Computed values

With r2SCAN+U, we obtain for FeFrF3 in C2/m, no. 12 a d_NN(Fe–F) of 2.01 Å and a d_NN(Fr–F) of 3.18 Å.